Computed values

Calculations on Nb3VCo2Si4 (C2) with hybrid DFT (HSE06) yield a unit-cell volume (Z = 2) of 269.4 Å³. With DFT (r2SCAN), we obtain for CdCr₂Se₄ spinel a unit-cell volume (56 atoms) of 1263 Å³ and a volume per atom of 22.56 Å³. Calculations on Hf₂ZrTiO₈ (C222) with r2SCAN+D3(BJ) yield a unit-cell volume of 320.6 Å³ and a number of atoms in the cell of 24. With r2SCAN+rVV10, we obtain for YRhBi (F4̄3m) a unit-cell volume (Z = 4) of 287.9 Å³. Calculations on MoSn₂ (P6₂22) with DFT (PBE) yield a unit-cell volume (Z = 3) of 179.3 Å³. Calculations on TbCo₂Si₂ (I4/mmm) with PET-OMat-S (machine-learned potential) yield a unit-cell volume (10 atoms) of 147.4 Å³. With hybrid DFT (HSE06), we obtain for NaNb₃O₈ (Pmmn) a unit-cell volume of 342.5 Å³ and a number of formula units Z of 2. With PET-OMAD-S (machine-learned potential), we obtain for PbMgSSe (R3m) a unit-cell volume (hexagonal axes, Z = 3) of 351.3 Å³.